DFT results

## ZnBi2Te4 (space group R-3m)
rev-vdW-DF2 results
unit cell volume (hexagonal axes): 660.8 Å³
number of atoms in the cell: 21

## rhombohedral KHfTe2 (space group R-3m)
DFT-r2SCAN results
unit cell volume (hexagonal axes): 372.5 Å³
number of atoms in the cell: 12